Simulation summary

Compound & Symmetry & Method & Remark & Result \\
\hline
Ta8CoSi3 & P4/mcc & DFT-r2SCAN & - & magnetic moment per formula unit 0.00 μB \\
Cu2NS4 & No. 10 & r2SCAN+rVV10 & - & M_tot per f.u. 0.00 Bohr magnetons \\
Ag2GeSe2S & No. 36 & DFT-r2SCAN & - & total spin moment 0.00 μB/formula unit \\
C12H36Cl12O6S6Tc3 & P-1 & rVV10 & another spin order may be lower & magnetic moment 9.0 μB/formula unit \\
Pb3LaO4Cl & No. 107 & r2SCAN+rVV10 & - & net moment per formula unit 0.00 μB \\
AuHf8C4SeBr7 & No. 156 & DFT-PBEsol & - & magnetic moment 0.00 μB per formula unit \\
Cs2RhCl3I3 & R3m & PW91 & another spin order may be lower & M_tot per f.u. 0.94 Bohr magnetons \\
BaMnCl5 & No. 9 & r2SCAN+U+rVV10 & - & total magnetic moment 0.00 μB/formula unit \\
GeSi2O6 & No. 5 & DFT-HSE06 & - & total magnetic moment 0.00 μB/formula unit \\
ScSbS3 & No. 62 & r2SCAN+rVV10 & - & total spin moment per formula unit 0.00 μB \\
CuNiCl3 & Cmcm & DFT-PBE & - & total magnetic moment 0.00 μB/formula unit \\
double perovskite barium manganese tungstate & No. 225 & DFT-PBE & other calculations of this phase find no net moment & total magnetic moment 5.0 μB per formula unit \\